Simulation summary

Q: What does r2SCAN meta-GGA give for SnNaN [P6$_3$mc, hexagonal]?
A: The shear modulus is 36.4 GPa and the Young's modulus is 90.8 GPa.

Task: estimate the r²SCAN+rVV10 result for K2Ni3O4 [Fddd].
Answer: computed band gap 1.07 eV

Task: estimate the r2SCAN meta-GGA result for calcium metaniobate (CaNb$_2$O$_6$) [C2/m, monoclinic].
Answer: electronic permittivity 3.99

Task: estimate the r2SCAN meta-GGA result for NbLiCl$_3$ [R3c, rhombohedral].
Answer: net moment 0.00 μB per atom

Q: What does HSE06@PBE give for Nowotny–Juza lithium zinc arsenide?
A: The computed band gap is 1.53 eV.
In the lab, it shows a band gap of 1.5 eV (direct).

Q: What does DFT (PBEsol) give for AlB2-type YB2 [P6/mmm]?
A: The elastic constant C13 is 86.38 GPa, the elastic constant C33 is 350.8 GPa, the elastic constant C44 is 172.2 GPa, the Poisson's ratio (Hill average) is 0.144, the longitudinal speed of sound in a polycrystal is 8.658 km/s and the transverse speed of sound in a polycrystal is 5.581 km/s.

Q: What does r²SCAN+D3(BJ) give for a freestanding sheet of Bi$_2$Sb$_2$SeTe$_5$ [Pm, monoclinic] (1 layer)?
A: The cleavage energy is 0.32 J/m².

Task: estimate the PBEsol with the coupling to phonons result for SnZrTe [P4/nmm, tetragonal].
Answer: Sommerfeld coefficient γ 1.77 mJ/(mol K²)

Task: estimate the optB88-vdW result for TaGe [P6$_3$/mmc, hexagonal].
Answer: volume 22.1 Å³ per atom

Task: estimate the DFT (PBEsol) result for RuIrGeSi [P4mm].
Answer: elastic constant C13 193.6 GPa, elastic constant C33 320.9 GPa, elastic constant C44 36.05 GPa, Drude plasma energy (mean over directions) 5.879 eV, Drude plasma energy (in the basal plane) 6.127 eV and Drude plasma energy (along c) 5.350 eV

Task: estimate the DFT (PBEsol) result for Zr2PPo [R-3m].
Answer: net moment 0.00 μB per atom

Task: estimate the r2SCAN meta-GGA result for CoPt2O6 [P-31m].
Answer: largest atomic moment 0.70 μB, magnetisation 0.00 T and lead of parallel spins over the best other order -9.3 meV per magnetic atom